Calculated properties

[DFT (LDA)] Al3AsP2 in Imm2, #44, +0.8% biaxial strain in the (001) plane: static dielectric constant ε0 = 11
[DFT-PBE] CO4Si in F-43m, #216: static dielectric constant ε0 = 5
[DFT-r2SCAN] CsO2Tl in R-3m, #166: static dielectric constant ε0 = 5
[DFT-PBE] NaLiNb2Se6 in R3 (remark: doubtful): static dielectric constant ε0 = 62
[DFT-PBEsol] HfO2 in P42/nmc (remark: doubtful): static dielectric constant ε0 = 61 [expt.: HfO2 (phase not stated): static permittivity 25 (bulk value)]
[r2SCAN+rVV10] KTe2Tl in I4/mcm, #140: static dielectric constant ε0 = 16
[DFT-r2SCAN] Li5O24Ta5W3 in R3, #146: static dielectric constant ε0 = 36
[DFT-PBE] CsH2Rb in P4/mmm, #123: static dielectric constant ε0 = 12
[DFT-PBEsol] AlN2Sc in C2/m, #12: static dielectric constant ε0 = 41
[DFT-PBEsol] alpha-PbO2-type O2Sn in Pbcn, #60 (remark: doubtful): static dielectric constant ε0 = 13 [expt.: O2Sn (P42/mnm): static permittivity 9 (ceramic)]
[PBE+D3(BJ)] MgO4Sn3 in Amm2, #38, +1.6% biaxial strain in the (001) plane, other dimensions held: static dielectric constant ε0 = 16
[DFT-PBE] HfO8Sn3 in P2, #3, on the lattice of HfTi3O8: static dielectric constant ε0 = 20
[DFT-r2SCAN] AlInO6Sc2 in R3, #146, at 4 GPa: static dielectric constant ε0 = 14